At the optB88-vdW level, Ca$_3$PClBr$_2$ (P4/mmm) shows a mean electron mass of 0.40 m_e.

At the r2SCAN+rVV10 level, Ge$_3$Se$_2$S (P$\bar{1}$) shows a density of 4.916 g/cm³, a mean distance to the nearest neighbour of 2.462 Å, a lattice constant a of 6.419 Å, a lattice constant b of 6.419 Å, a lattice constant c of 8.007 Å and a mean distance from Se to its 3 nearest neighbours of 2.546 Å.

According to r²SCAN, Ni$_4$IrGa$_5$ (P4/mmm) has an energy of formation of -0.37 eV/atom.

At the r2SCAN+U level, Tl$_2$NiRh$_3$F$_{12}$ (R$\bar{3}$m) shows a plasma frequency of 0.77 eV, a rms Fermi velocity of 1.14 ×10⁵ m/s, a resistivity times mean free path of 108 ×10⁻¹⁶ Ω m², a lowest plasma frequency of 0.04 eV, a highest plasma frequency of 0.95 eV and a resistivity times mean free path along best axis of 71.9 ×10⁻¹⁶ Ω m².